Computed values

Crystal; Space group; Theory; Remark; Result; measured
tetragonal CrGeO₄; I4₁md, tetragonal; DFT (r2SCAN); without scattering by electrons or spins; "lattice thermal conductivity along a at 300 K by the Boltzmann equation in r2SCAN 24.70 W/(m K); lattice thermal conductivity along b at 300 K by the Boltzmann equation in r2SCAN 24.70 W/(m K); lattice thermal conductivity along c at 300 K by the Boltzmann equation in r2SCAN 32.20 W/(m K); mean lattice thermal conductivity with one isotope of each element at 300 K by the Boltzmann equation in r2SCAN 27.87 W/(m K); lattice thermal conductivity in its best direction at 300 K by the Boltzmann equation in r2SCAN 32.20 W/(m K)"; -
B-Nb2O5; C2/c; DFT (r2SCAN); -; "lattice thermal conductivity along a at 300 K by the Boltzmann equation in r2SCAN 6.76 W/(m K); lattice thermal conductivity along b at 300 K by the Boltzmann equation in r2SCAN 7.35 W/(m K); lattice thermal conductivity along c at 300 K by the Boltzmann equation in r2SCAN 7.67 W/(m K); free path beyond which half of the heat is carried at 300 K by the Boltzmann equation in r2SCAN 31.0 nm; mean lattice thermal conductivity with one isotope of each element at 300 K by the Boltzmann equation in r2SCAN 7.06 W/(m K); share of the heat-carrying phonons' scattering that is by four-phonon collisions at 300 K by the Boltzmann equation in r2SCAN 5.0 %"; Nb2O5 (amorphous): thermal conductivity 1.1 W/(m K) (film, 298 K, after heating to 500 C, picosecond thermoreflectance), thermal conductivity 1 W/(m K) (film, 298 K, before heating, picosecond thermoreflectance)
PbSb2O6-type SrSb₂O₆; -; DFT (r2SCAN); -; "lattice thermal conductivity along a at 300 K by the Boltzmann equation in r2SCAN 12.99 W/(m K); lattice thermal conductivity along b at 300 K by the Boltzmann equation in r2SCAN 12.99 W/(m K); lattice thermal conductivity along c at 300 K by the Boltzmann equation in r2SCAN 4.89 W/(m K); free path beyond which half of the heat is carried at 300 K by the Boltzmann equation in r2SCAN 37.4 nm; mean lattice thermal conductivity with one isotope of each element at 300 K by the Boltzmann equation in r2SCAN 10.35 W/(m K); share of the heat-carrying phonons' scattering that is by four-phonon collisions at 300 K by the Boltzmann equation in r2SCAN 4.8 %"; -
monoclinic ordered CuAlTe₀.₅S₁.₅; C2, monoclinic; DFT (r2SCAN); -; "lattice thermal conductivity along a at 300 K by the Boltzmann equation in r2SCAN 6.33 W/(m K); lattice thermal conductivity along b at 300 K by the Boltzmann equation in r2SCAN 5.03 W/(m K); lattice thermal conductivity along c at 300 K by the Boltzmann equation in r2SCAN 5.94 W/(m K); free path beyond which half of the heat is carried at 300 K by the Boltzmann equation in r2SCAN 165.3 nm; mean lattice thermal conductivity with one isotope of each element at 300 K by the Boltzmann equation in r2SCAN 5.80 W/(m K); share of the heat-carrying phonons' scattering that is by four-phonon collisions in r2SCAN at 300 K 12.7 %"; -
monoclinic B₄C; Cm, monoclinic; DFT (r2SCAN); -; "lattice thermal conductivity along a at 300 K by the Boltzmann equation in r2SCAN 148.56 W/(m K); lattice thermal conductivity along b at 300 K by the Boltzmann equation in r2SCAN 152.75 W/(m K); lattice thermal conductivity along c at 300 K by the Boltzmann equation in r2SCAN 152.26 W/(m K); free path beyond which half of the heat is carried at 300 K by the Boltzmann equation in r2SCAN 393.8 nm; mean lattice thermal conductivity with one isotope of each element at 300 K by the Boltzmann equation in r2SCAN 176.29 W/(m K); share of the heat-carrying phonons' scattering that is by four-phonon collisions at 300 K by the Boltzmann equation in r2SCAN 0.8 %"; B4C (R-3m): thermal conductivity 0.3 W/(cm K) (300 K), thermal conductivity 28.8 W/(m K) (ceramic, 298 K)
orthorhombic MgB₄; Pnma, orthorhombic; DFT (r2SCAN); -; "lattice thermal conductivity along a at 300 K by the Boltzmann equation in r2SCAN 10.03 W/(m K); lattice thermal conductivity along b at 300 K by the Boltzmann equation in r2SCAN 16.83 W/(m K); lattice thermal conductivity along c at 300 K by the Boltzmann equation in r2SCAN 12.07 W/(m K); free path beyond which half of the heat is carried at 300 K by the Boltzmann equation in r2SCAN 22.7 nm; mean lattice thermal conductivity with one isotope of each element at 300 K by the Boltzmann equation in r2SCAN 14.09 W/(m K); share of the heat-carrying phonons' scattering that is by four-phonon collisions at 300 K by the Boltzmann equation in r2SCAN 10.2 %"; -
rhombohedral PbSnO₃; R-3, rhombohedral; r²SCAN+rVV10; -; "lattice thermal conductivity along a at 300 K by the Boltzmann equation in r2SCAN 11.88 W/(m K); lattice thermal conductivity along b at 300 K by the Boltzmann equation in r2SCAN 11.88 W/(m K); lattice thermal conductivity along c at 300 K by the Boltzmann equation in r2SCAN 1.87 W/(m K); free path beyond which half of the heat is carried at 300 K by the Boltzmann equation in r2SCAN 62.7 nm; mean lattice thermal conductivity with one isotope of each element at 300 K by the Boltzmann equation in r2SCAN 8.60 W/(m K); share of the heat-carrying phonons' scattering that is by four-phonon collisions at 300 K by the Boltzmann equation in r2SCAN 4.5 %"; -